Computed values

PBEsol run on RuTiSr2O6 (space group #123) finished: unit cell volume = 117.7 Å³, number of atoms in the cell = 10, volume per atom = 11.77 Å³
r²SCANh run on ReLiO4 (space group #88) finished: unit cell volume (24 atoms) = 307.0 Å³
PET-OMat-S (machine-learned potential) run on Ta2EuO6 (space group #123) finished: unit cell volume (9 atoms) = 126.2 Å³
PET-OMAD-S (machine-learned potential) run on BaCuSi (space group P-6m2) finished: unit cell volume = 72.80 Å³, number of formula units Z = 1
MACE-MPA-0 (machine-learned potential) run on MnMgO3 (space group #63) (remark: not the ground state) finished: unit cell volume = 285.1 Å³, number of atoms in the cell = 20
PET-OMAD-S (machine-learned potential) run on Mg2Sr2SiGe (space group #46) finished: unit cell volume = 1213 Å³, number of atoms in the cell = 48
r2SCAN run on ZnMg3STe3 (space group #160) finished: unit cell volume (hexagonal axes, 24 atoms) = 708.0 Å³, volume per atom = 29.50 Å³
r2SCAN run on SnLiSb (space group #216) finished: unit cell volume (12 atoms) = 289.2 Å³, volume per atom = 24.10 Å³